Calculated properties

Calculations on Li3AgGe2O6 (space group P21) with GGA-PBEsol yield a shear modulus (VRH average) of 25.64 GPa, an E_Hill of 68.78 GPa, a highest zone-center phonon frequency of the computed cell of 794.0 1/cm, a Poisson's ratio ν_H in the Hill approximation of 0.342, a speed of sound (longitudinal, polycrystalline) of 4.976 km/s and a transverse elastic wave velocity in the polycrystal of 2.442 km/s.
Calculations on a gallium antisite on the selenium site (GaSe) in Ga2BaSe4 (space group No. 66) (Wyckoff position 8k (0.25, 0.25, 0.16), at the defect's most favourable chemical potential limit) with r2SCAN+rVV10 with HSE06 band edges (remark: further charges may be stable) yield a defect formation energy with E_F halfway between the VBM and CBM of 2.05 eV.
Calculations on Bi4GeTe7 (space group No. 164) with r2SCAN + spin-orbit coupling (remark: The undoped crystal's own electrons and holes change the coefficient by 10 μV/K or more up to 10¹⁹ per cm³ at 300 K, up to 10²⁰ at 600 K and up to 10²⁰ at 900 K, and the second set's often at heavier doping and lower temperature too. Those values hang on the gap, and on giving electrons and holes the same relaxation time. r2SCAN can close a real gap. HSE06 gives these bands a gap of 0.01 eV) yield an intrinsic carrier concentration at 300 K of 2.1e+18 cm⁻³, an intrinsic carrier concentration at 600 K of 1.4e+19 cm⁻³ and an intrinsic carrier concentration at 900 K of 4e+19 cm⁻³.
Calculations on Zn5PdTi2 (space group No. 139) with r²SCAN yield a bulk modulus K of 122 GPa.
With r2SCAN+U, we obtain for Fe2MoO6 (space group Cc) a ρ of 5.16 g/cm^3 and a formation energy with respect to competing phases of 60 meV/atom.
With r2SCAN+rVV10 shifted to the HSE06 gap, we obtain for KNdGeS4 (space group P21) a n (λ = 589 nm, E nearly ⊥ ab) of 2.25, a refractive index at 589 nm for light polarized along b of 2.30 and a refractive index at 589 nm in a direction 6° from the a axis of 2.36.
With SevenNet-0+D3(BJ) (machine-learned potential), we obtain for Ti3TeO5 (space group No. 157) a shear modulus (VRH average) of 16.15 GPa, an E_Hill of 42.85 GPa, a stiffness matrix element C11 of 164.0 GPa, a stiffness matrix element C12 of 60.50 GPa, a stiffness matrix element C13 of 10.18 GPa and a stiffness matrix element C33 of 27.66 GPa.
Calculations on C5H4BrCl2CuN (space group No. 15) with r2SCAN+rVV10 yield an electric field gradient (EFG) V_zz at nitrogen nuclei of -5.19 ×10²¹ V/m², a N quadrupolar asymmetry parameter η_Q of 0.19, a magnitude of the N quadrupole coupling constant of 2.57 MHz, a position of the highest-frequency peak in the nitrogen NQR spectrum of 2.05 MHz, an electric field gradient (EFG) V_zz at copper nuclei of -13.5 ×10²¹ V/m² and a Cu quadrupolar asymmetry parameter η_Q of 0.05.
With r²SCAN, we obtain for SnIr5Zr2 (space group No. 55) an interband part of Im ε(ω) at a photon energy of 0.5 eV of 28, an interband part of Im ε(ω) at a photon energy of 0.75 eV of 25, an interband part of Im ε(ω) at a photon energy of 1 eV of 24, an interband part of Im ε(ω) at a photon energy of 1.25 eV of 33, an interband part of Im ε(ω) at a photon energy of 1.5 eV of 27 and an interband part of Im ε(ω) at a photon energy of 2 eV of 27.
With GGA-PBEsol, we obtain for Fe2Ni7 (space group P-31m) a formation energy from the elements of -0.03 eV/atom.
With r²SCAN, we obtain for SnGaIrCa (space group No. 12) (remark: metallic, and in good metals electrons carry most of the heat) a B/G of 1.89, a longitudinal acoustic velocity of 3.93 km/s, a speed of sound (transverse waves) of 2.19 km/s, a Debye-averaged speed of sound of 2.44 km/s, a Debye temperature θ_D of 264 K and a minimal lattice thermal conductivity (k_min) of 0.61 W/mK.
Calculations on NiCoYB2 (space group No. 119) with r²SCAN yield a nearest-neighbour Co–B distance of 2.01 angstrom, a nearest-neighbour Ni–B distance of 2.01 angstrom and a nearest-neighbour Y–B distance of 2.83 angstrom.
Calculations on Sc4Ba3O9 (space group No. 148) with r²SCAN yield an a-axis thermal pressure coefficient at 300 K of 4.1 MPa/K, a compressive thermal stress along b per unit temperature rise in a fixed cell at 300 K of 4.1 MPa/K and a thermal pressure coefficient along the c axis at 300 K of 3.9 MPa/K.
With r2SCAN+rVV10, we obtain for Ca2AlGeO6 (space group Fm-3m) a plasma frequency along the a axis of 2.59 eV, a plasma frequency along the b axis of 2.59 eV, a plasma frequency ω_p along c of 2.59 eV and a plasma frequency maximized over polarization directions of 2.59 eV.
Calculations on Au3CaSi (space group No. 129) with r²SCAN yield a G-modulus of 23.3 GPa, a modulus of elasticity of 64.7 GPa, a Poisson ratio of 0.39, a ρ of 10.7 g/cm^3, a bulk modulus under hydrostatic loading of 89.4 GPa and an elastic anisotropy (universal index) of 1.5.
Calculations on MoNbTe4 (space group No. 6) with r2SCAN+rVV10 yield a nearest-neighbour Mo–Te distance of 2.72 angstrom and a nearest-neighbour Nb–Te distance of 2.77 angstrom.